DFT results

Crystal, Symmetry, Theory, Remark, Result
C9H12BIO5, "P-1, no. 2", r²SCAN+rVV10, -, average electron effective mass 17.00 m₀
Mg2ZnN2, "C2/m, no. 12", r2SCAN, -, "hole eff. mass (9° from a) 1.2 m₀; m_h* (9° from c*) 2.3 m₀; m*_h,b 5.4 m₀"
I4/mmm Sr4P2O(001)/R-3m RbLuO2(0001), -, r²SCAN+rVV10, -, ideal work of separation (W_sep) 0.191 J/m2; shortest film–substrate distance 3.56 Å; interface dipole potential 0.501 eV
Fe2Pt3Mn, "C2/m, no. 12", r2SCAN, not the ground state, mass per unit volume 14.59 g cm⁻³; mean distance to the closest neighbouring atom 2.646 Å; lattice constant a 8.322 Å; lattice constant b 3.944 Å; lattice parameter c 5.389 Å; angle β between the conventional lattice vectors a and c 104.5 degrees